Hf1 Ni8 Ti1 [P4/m, tetragonal]; r2SCAN meta-GGA; cell volume: 117.9 Å³; number of formula units Z: 1
Cs2Au3Sn2 [P21/c]; r2SCAN meta-GGA; cell volume (14 atoms): 499.0 Å³
Cu1 In1 Th2 [Fm-3m, cubic]; r2SCAN meta-GGA; cell volume: 421.3 Å³; number of atoms in the cell: 16
Hf1 O3 Pb1 [P4mm, tetragonal]; GGA-PBEsol; cell volume (Z = 1): 70.05 Å³
As3 Ga6 N2 P1 [P3m1, trigonal]; r2SCAN meta-GGA; cell volume (12 atoms): 220.2 Å³
BaHCl [P4/nmm]; r²SCAN+rVV10; cell volume (Z = 2): 136.9 Å³
Ti1 Zn1 Zr1 [P4/nmm, tetragonal]; GGA-PBEsol; cell volume (6 atoms): 105.4 Å³; volume per atom: 17.56 Å³
β-MnO2; SevenNet-l3i5 (machine-learned potential) (remark: not the ground state); cell volume: 58.38 Å³; number of atoms in the cell: 6
ordered W0.5Mo0.5Pt [P4/mmm, tetragonal]; r2SCAN meta-GGA; cell volume: 60.84 Å³; number of atoms in the cell: 4
Fe2 Sc2 Zn1 [Immm, orthorhombic]; GGA-PBEsol; cell volume (Z = 2): 153.2 Å³; volume per atom: 15.32 Å³
Ge3 N8 Sn3 [R-3m, rhombohedral]; rSCAN; cell volume (hexagonal axes): 485.3 Å³; number of formula units Z: 3
WC-type NbN; PET-OMat-S (machine-learned potential); cell volume (Z = 1): 22.22 Å³
Br9 Rb3 Sb2 [P-3m1, trigonal]; HSEsol; cell volume (14 atoms): 503.6 Å³; volume per atom: 35.97 Å³
Cd3 S4 Zn1 [Amm2, orthorhombic]; Stillinger-Weber (force field); cell volume: 376.2 Å³; number of formula units Z: 2
Ag3SnTe4 [Pmn21]; GGA-PBEsol; cell volume (16 atoms): 504.1 Å³
Cu3 Mo1 [Fm-3m, cubic]; GGA-PBEsol; cell volume (16 atoms): 198.7 Å³
Mo3 Na2 Te4 [P-1, triclinic]; r²SCAN+rVV10; cell volume (Z = 2): 448.4 Å³
Sr2PH [P21/c]; r²SCAN+rVV10; cell volume: 392.3 Å³; number of atoms in the cell: 16; volume per atom: 24.52 Å³
In4AsSb3 [C2/m]; PET-OMat-S (machine-learned potential); cell volume: 440.5 Å³; number of atoms in the cell: 16
Ge1 Pd1 V1 [P-62m, hexagonal]; MACE-MPA-0 (machine-learned potential) (remark: not the ground state; doubtful: it relaxed to a cell whose proportions differ from the given one's by over 8%); cell volume (Z = 3): 134.1 Å³
wurtzite MgSe [P63mc]; HSEsol; cell volume: 103.6 Å³; number of formula units Z: 2
Co3 In2 P4 [I4/mmm, tetragonal]; r²SCAN+rVV10; cell volume: 258.8 Å³; number of formula units Z: 2; volume per atom: 14.38 Å³
ordered Ge2.5Si1.5C [Imm2, orthorhombic]; r2SCAN meta-GGA; cell volume: 340.6 Å³; number of atoms in the cell: 20
Ba1 Ca1 Li2 Sb2 [P-3m1, trigonal]; optB88-vdW; cell volume (6 atoms): 167.6 Å³
BaSrHf2O6 [Fm-3m]; MACE-MPA-0 (machine-learned potential); cell volume: 581.5 Å³; number of formula units Z: 4
Ag3 F8 [P21/c, monoclinic]; r2SCAN meta-GGA; cell volume: 299.0 Å³; number of atoms in the cell: 22; volume per atom: 13.59 Å³
ordered MoS0.25Se1.75 [P3m1, trigonal]; SevenNet-l3i5+D3(BJ) (machine-learned potential); cell volume: 236.2 Å³; number of atoms in the cell: 12
Cu6 Pd2 Sn3 [C2/m, monoclinic]; HSE06 hybrid DFT; cell volume: 332.8 Å³; number of atoms in the cell: 22
CrRu5B12 [P-6m2]; r2SCAN meta-GGA; cell volume: 157.0 Å³; number of atoms in the cell: 18
YB2C2 [P4/mbm]; DFT-LDA; cell volume (10 atoms): 96.99 Å³
B2 Pt1 Rh4 [Ima2, orthorhombic]; r2SCAN meta-GGA; cell volume: 341.9 Å³; number of atoms in the cell: 28
Al1 Co4 Ga2 Mn1 [P4/mmm, tetragonal]; r2SCAN meta-GGA; cell volume (Z = 1): 93.12 Å³; volume per atom: 11.64 Å³